DFT results

We ran r2SCAN + SOC on CaMnCuAs2 (I-4m2) and found that its spin magnetisation is 0.49 T.

When NiPt3Rh4 (I4/mmm) is calculated with r2SCAN + SOC, the spin magnetisation is 0.42 T.

We ran r2SCAN + SOC on C6H20CuMnO16 (P-1) and found that its spin magnetisation is 0.13 T.

When Au6InMn (C2/m) is calculated with r2SCAN + SOC, the spin magnetisation is 0.36 T.

When LaNi2Pd3 (P6/mmm) is calculated with r2SCAN + SOC, the spin magnetisation is 0.16 T.

We ran r2SCAN + SOC on MnNi14Ge (P4/mmm) and found that its spin magnetisation is 0.85 T.

We ran r2SCAN + SOC on FeRhRuSn (F-43m) and found that its spin magnetisation is 0.91 T.